ZnHgTe2 (P3m1) (-3% biaxial strain in the (11-20) plane) was studied in r2SCAN meta-GGA, where its lowest optical phonon at the zone centre (negative if imaginary) equals 13.34 cm⁻¹.